According to DFT (r2SCAN), orthorhombic Pt5PdSc6 (Cmmm) has a bare Drude plasma energy of 6.33 eV, a smallest eigenvalue of the unscreened plasma frequency tensor of 6.23 eV, a lowest-energy plasmon of 2.64 eV, a spectral width of the transmission window above the plasmon of 0.00 eV, a quasi-static Q_LSPR (−ε1/ε2) at 633 nm of 0.82 and a solar absorptance at zero transmittance of 35 %.

According to DFT (r2SCAN), tetragonal Au2Mg2Sr (I4/mmm) has a bare Drude plasma energy of 5.56 eV, a smallest eigenvalue of the unscreened plasma frequency tensor of 5.38 eV, a lowest-energy plasmon of 8.27 eV, a quasi-static Q_LSPR (−ε1/ε2) at 633 nm of 0.87, a solar absorptance at zero transmittance of 25 % and a T_vis of a 10 nm film of 33 %.

According to DFT (r2SCAN), tetragonal Sn3PtRh4Sr2 (P-4m2) has a bare Drude plasma energy of 2.76 eV, a smallest eigenvalue of the unscreened plasma frequency tensor of 2.69 eV, a lowest-energy plasmon of 12.74 eV, a quasi-static Q_LSPR (−ε1/ε2) at 633 nm of 0.21, a solar absorptance at zero transmittance of 42 % and a T_vis of a 10 nm film of 31 %.

According to DFT (r2SCAN), rhombohedral Sc8CTe4S3 (R-3m) has a bare Drude plasma energy of 2.10 eV, a smallest eigenvalue of the unscreened plasma frequency tensor of 1.22 eV, a lowest-energy plasmon of 17.79 eV, a solar absorptance at zero transmittance of 58 %, a T_vis of a 10 nm film of 46 % and a spectral width of the indefinite-permittivity range of 0.00 eV.